Calculated properties

| Crystal | Space group | Case | Functional | Remark | Result |
|---|---|---|---|---|---|
| CaMn2SnO6 | R3 | - | r²SCAN+U | without LO-TO splitting | highest Γ-point phonon frequency 607 cm-1 |
| triclinic Sr4ZrN4 | P-1 | holes | r²SCAN+SOC | The undoped crystal's own electrons and holes change the coefficient by 10 μV/K or more up to 10¹⁸ per cm³ at 900 K, and the second set's often at heavier doping and lower temperature too. Those values hang on the gap, and on giving electrons and holes the same relaxation time. r2SCAN usually makes a gap too narrow. HSE06 gives these bands a gap of 1.76 eV | (PF/τ)_max (300 K) 8.2 ×10¹⁰ W/(m K² s); (PF/τ)_max (600 K) 13 ×10¹⁰ W/(m K² s) |
| orthorhombic MgGaSi | Pnma | - | r²SCAN | - | calculated band-gap energy 0.00 eV |
| orthorhombic Ni3Pt | Pmmn | - | r²SCAN | - | d ln μ/d ln V of the magnetic moment μ 0.79; incompressibility K 214 GPa |
| orthorhombic Ba2CoO4 | Pnma | - | r²SCAN+U | - | average net Bader charge per Ba atom 1.60 e; average net Bader charge per Co atom 1.65 e; average net Bader charge per O atom -1.21 e |
| LiFeAl2O6 | C2/m | - | HSE06 | not the ground state | enthalpy of formation -2.16 eV atom⁻¹ |
| monoclinic AlGaPSb | Cc | - | HSE06 | - | enthalpy of formation -0.41 eV atom⁻¹ |
| Na2GeO3 | Cmc21 | - | r²SCAN | - | ratio of bulk to shear moduli (K/G) 2.02; longitudinal sound velocity 5.49 km/s; transverse sound velocity 3.00 km/s; Debye sound velocity vD 3.34 km/s; TD 416 K; glass limit of κ_lat 1.1 W/mK |
| tetragonal Fe3RhPt12 | P4/mmm | - | r²SCAN | - | average QTAIM atomic volume of Fe 9.5 Å3; average QTAIM atomic volume of Rh 13.5 Å3; average QTAIM atomic volume of Pt 16.1 Å3 |
| monoclinic In2GaAlTe4 | C2 | - | LDA | - | lowest zone-center optical phonon frequency (negative if imaginary) 26.41 cm-1 |
| orthorhombic YPdAl4 | Cmcm | - | r²SCAN | - | abs. cross section per particle volume (small sphere in water, 400–700 nm) 12 μm²/μm³; abs. cross section per particle volume (small sphere in water, 700–1350 nm) 4.5 μm²/μm³ |
| orthorhombic SmRu2B2 | Fddd | - | r²SCAN | - | minimum Ru–B interatomic distance 2.06 Å; minimum Sm–B interatomic distance 2.84 Å |
| triclinic BaSi7P10 | P1 | K_Ba | r²SCAN with HSE06 band edges | further charges may be stable | number of unpaired electrons in the 0 charge state 1; number of unpaired electrons in the -1 charge state 0.00 |
| Ba2GeO4 | Ama2 | - | HLE16 | doubtful | harmonic mean of the directional hole effective masses 7.812 m_e |
| SrxCa1−xWO4 (x = 0.1) | I4_1/a | random alloy | HSE06 | - | calculated Eg^SOC 5.70 eV; calculated bowing constant of the band gap 0.07 eV |
| RbCaH3 | Pm-3m | - | r²SCAN | - | wavenumber ν̃ of the most intense IR line 472 cm-1; intensity of the strongest IR band 5292 km/mol; sum of infrared (IR) band intensities 8425 km/mol; ωLO,max 1231 cm-1 |